## LaCr$_{6}$S$_{8}$ (lanthanum chromium sulfide) (R$\bar{3}$), neutral V$_\text{Cr}$, 30-atom supercell
PBEsol results
remark: doubtful
average nearest-neighbor outward relaxation at the defect site: 0.010 Å
maximum host-atom displacement: 0.106 Å

## GaAl$_{6}$As$_{7}$ (gallium aluminum arsenide) (I$\bar{4}$m2), neutral V$_\text{As}$ (site 4 of 4), 28-atom supercell
r2SCAN results
average nearest-neighbor outward relaxation at the defect site: -0.143 Å
maximum host-atom displacement: 0.896 Å